| Compound | Space group | Method | Volume [Å³ per atom] |
|---|---|---|---|
| tetragonal Ni3Ga2Al2 | I4/mmm | r²SCAN | 12 |
| monoclinic CsLiMgO2 | C2/m | HSE | 15 |
| trigonal CsTlCeBr6 | P-31c | r2SCAN+rVV10 | 43 |
| hexagonal Pd3Ni13 | P-6m2 | GGA-PBEsol | 11 |